| Formula | Symmetry | Theory | Vibrational free energy at 50 K [meV/atom] | Vibrational free energy at 100 K [meV/atom] | Vibrational free energy at 200 K [meV/atom] | Vibrational free energy at 298 K [meV/atom] | Vibrational free energy at 600 K [meV/atom] | Vibrational free energy at 1000 K [meV/atom] |
|---|---|---|---|---|---|---|---|---|
| MgW₄O₁₂ | P1, #1 | r2SCAN+U | 71 | 70 | 61 | 46 | -37 | -201 |
| RbEr2Cu3S5 | Cmcm | DFT-r2SCAN | 30 | 26 | 4 | -27 | -168 | -413 |
| Ba2Bi2O2S3 | C2/m | r2SCAN+rVV10 | 33 | 28 | 7 | -25 | -164 | -408 |
| Al2SiTe | I-42d | r2SCAN+rVV10 | 43 | 40 | 24 | -1 | -118 | -331 |
| BiCuZrS₄ | Imma, #74 | DFT-r2SCAN | 33 | 29 | 9 | -20 | -154 | -390 |
| BaMg2Bi2 | P-3m1 | r2SCAN+rVV10 | 22 | 15 | -12 | -51 | -214 | -489 |
| ScZr₃Sb₂ | I4mm, #107 | DFT-r2SCAN | 28 | 24 | 3 | -28 | -168 | -413 |
| La₂NTeF | I-4m2, #119 | DFT-r2SCAN | 37 | 33 | 14 | -15 | -146 | -378 |